Simulation summary

- SrRhIrGe2 (I-4m2, no. 119): r²SCAN volume of the unit cell (Z = 2) 191.0 Å³
- Zn2Pb2SeS3 (Pm, no. 6): LDA volume of the unit cell 185.2 Å³, number of formula units Z 1
- Cu4SnPbSe6 (Cm, no. 8): PBEsol volume of the unit cell 558.1 Å³, number of atoms in the cell 24
- HfCdGa2 (C2/m, no. 12): r²SCAN volume of the unit cell 143.3 Å³, number of atoms in the cell 8, volume per atom 17.92 Å³
- Ba2HgZnO4 (P4/mmm, no. 123): PBEsol volume of the unit cell 146.7 Å³, number of atoms in the cell 8
- AuAgCuIn (P3m1, no. 156): SevenNet-0 (machine-learned potential) volume of the unit cell 71.56 Å³, number of formula units Z 1, volume per atom 17.89 Å³
- SrCrReO6 (P312): r2SCAN+U volume of the unit cell (Z = 1) 121.5 Å³
- KCaSb (Pnma, no. 62): PBE volume of the unit cell (Z = 4) 440.3 Å³
- Lu3ScIn2F14 (Imm2, no. 44): SevenNet-0 (machine-learned potential) volume of the unit cell (Z = 2) 649.0 Å³
- chalcopyrite CuBSe2 (I-42d): HSE06 volume of the unit cell (16 atoms) 271.5 Å³
- Na15Sn4ReO18F2 (P-1, no. 2): r2SCAN+rVV10 volume of the unit cell 476.0 Å³, number of formula units Z 1, volume per atom 11.90 Å³
- RuBi4Br2 (C2/m, no. 12): r2SCAN+rVV10 volume of the unit cell (Z = 4) 879.8 Å³, volume per atom 31.42 Å³
- CaCuBi (Pnma, no. 62): r²SCAN (remark: doubtful: it relaxed to a cell whose proportions differ from the given one's by over 8%) volume of the unit cell 298.3 Å³, number of formula units Z 4
- LaY2Ga (P4/mmm): r²SCAN volume of the unit cell 116.7 Å³, number of atoms in the cell 4
- CaPt2Ga2 (P4/nmm, no. 129): r²SCAN volume of the unit cell (Z = 2) 185.5 Å³
- CaZr2ON2 (I4/mmm, no. 139): r²SCAN volume of the unit cell 150.2 Å³, number of atoms in the cell 12